r²SCAN run on Ag6SrSb2 (P4/mmm) finished: volume = 22.6 Å³/atom
r2SCAN+rVV10 run on SiO2 (10-10) (P3_221)/NdGaO3 (110) (Pnma) interface finished: shortest distance across = 1.65 Å
r2SCAN+U+rVV10 run on VBiTlBr6 (P-31c) finished: electron density of states mass = 3.9 m_e, effective density of conduction states at 300 K = 2e+20 per cm³, distance to the next conduction band of its spin = 0.00 eV, hole mass = 9.0 m_e, hole density of states mass = 5.0 m_e, effective density of valence states at 300 K = 2.8e+20 per cm³
r²SCAN run on C15 CaAl2 (Fd-3m) (remark: metallic, and in good metals electrons carry most of the heat) finished: electronic thermal conductivity by Wiedemann Franz at 300 K = 73 W/(m K), bulk over shear modulus = 1.34, longitudinal sound speed = 7.03 km/s, transverse sound speed = 4.30 km/s, mean sound speed = 4.75 km/s, Debye temperature = 511 K, minimum lattice thermal conductivity = 1.1 W/(m K)
Stillinger-Weber (force field) run on Hg3Se2Te (P31m) finished: volume = 29.9 Å³/atom
r2SCAN+rVV10 shifted to the HSE06 gap run on C8H15Cl3N2O4 (P2_1) finished: refractive index at long wavelengths = 1.64, electronic permittivity = 2.68, refractive index at 589 nm = 1.65, birefringence at long wavelengths = 0.056, birefringence at 589 nm = 0.060, Abbe number = 58
r²SCAN run on PaCr2Na2S6 (C2/m) finished: nearest neighbours (Cr–S) = 2.46 Å, nearest neighbours (Pa–S) = 2.66 Å, nearest neighbours (Na–S) = 2.81 Å
PET-MAD-S 1.6 (machine-learned potential) run on CdHg2STe2 (I-4m2), keeping the Hg2ZnSTe2 lattice finished: bulk modulus = 61 GPa
r²SCAN run on LuLaZnSiO6 (R3) finished: mean electron mass = 0.51 m_e
r2SCAN+U run on Co5ZnBa6Si6O24 (P1) finished: distance to the next valence band of its spin = 0.00 eV, distance to the valence top of the other spin = 0.03 eV
r²SCAN run on AlSnO(BO3) (Pnma) finished: electron density of states mass = 4.3 m_e, effective density of conduction states at 300 K = 2.2e+20 per cm³, distance to the next conduction band = 0.00 eV, hole mass = 1.2 m_e, hole density of states mass = 1.3 m_e, effective density of valence states at 300 K = 3.7e+19 per cm³
r²SCAN run on K4CuAgSbBi (Cm), +1.5% uniaxial strain along [001] finished: calculated band gap = 1.29 eV
r2SCAN+rVV10 run on Sn2Te3 (Pnma) finished: bulk modulus = 21 GPa
r²SCAN run on IrK5O6 (C2/m) finished: mean Bader charge (K) = 0.83 e, mean Bader charge (Ir) = 2.38 e, mean Bader charge (O) = -1.09 e
r2SCAN+U run on Cr2Ga4O9 (P-3c1) finished: elastic constant (C11) = 404 GPa, elastic constant (C12) = 176 GPa, elastic constant (C13) = 149 GPa, elastic constant (C33) = 364 GPa, elastic constant (C44) = 109 GPa, elastic constant (C14) = 12.1 GPa
r2SCAN+U run on V4FeCoO12 (P1) finished: bulk over shear modulus = 2.24, longitudinal sound speed = 5.37 km/s, transverse sound speed = 2.84 km/s, mean sound speed = 3.18 km/s, Debye temperature = 397 K, minimum lattice thermal conductivity = 1.1 W/(m K)
HSE06 with spin-orbit coupling where it matters, at 300 K run on InY2N3 (Immm) finished: density-of-states mass of the holes in HSE06 = 1.92 mₑ
HSE run on Mn2AuS4 (Fd-3m) finished: calculated gap of one spin = 1.20 eV
r²SCAN run on type-I clathrate silicon finished: gap slope with pressure = -32.3 meV/GPa, calculated gap slope with log volume = 2.65 eV, calculated least direct gap slope with log volume = 2.61 eV, hydrostatic bulk modulus = 82.3 GPa; vs experiment: Si (Fd-3m): pressure slope of the gap = -14.1 meV/GPa; Si (cubic): bulk modulus = 97.6 GPa (single crystal, 298 K, from elastic constants, polynomial fit at zero pressure, picosecond acoustics)
r2SCAN+rVV10 with HSE06 band edges run on 1T-zirconium disulfide, V_Zr center finished: transition level above valence band (0/-2) = 0.97 eV, transition level below conduction band (0/-2) = 0.70 eV, transition level above valence band (-2/-4) = 1.18 eV, transition level below conduction band (-2/-4) = 0.50 eV
r²SCAN run on CrInO2 (R-3m), +1.5% equibiaxial strain in (11-20), other strain components zero finished: lowest optical phonon at the zone centre (negative if imaginary) = 69.87 cm⁻¹
r2SCAN + spin-orbit coupling run on paraelectric antimony sulfoiodide, hole carriers finished: Seebeck coefficient at 900 K (doping 1e+18 per cm³) = 775 μV/K, Seebeck coefficient at 900 K (doping 1e+19 per cm³) = 577 μV/K, Seebeck coefficient at 900 K (doping 1e+20 per cm³) = 380 μV/K, Seebeck coefficient at 900 K (doping 1e+21 per cm³) = 190 μV/K
BSE on r2SCAN run on tantalum oxide dichloride (C2/m) finished: linear dichroism of the O K edge = 4.79 Mb, depth of the O K edge's first peak under the conduction band by the Bethe-Salpeter equation = 0.1 eV
HSE06+D3 run on InSbS3 (Pnma) finished: net moment = 0.00 μB/atom